When AlMg₃ in Pm3̄m is calculated with r2SCAN meta-GGA, the PDOS(E_F) of aluminum 3p orbitals per eV per atom of Al is 0.63. When SnInAg₅ in C2/c is calculated with r2SCAN meta-GGA, the PDOS(E_F) of silver 4d orbitals per eV per atom of Ag is 0.047, the PDOS(E_F) of indium 5s orbitals per eV per atom of In is 0.094, the PDOS(E_F) of indium 5p orbitals per eV per atom of In is 0.46, the PDOS(E_F) of tin 5s orbitals per eV per atom of Sn is 0.059 and the PDOS(E_F) of tin 5p orbitals per eV per atom of Sn is 0.54.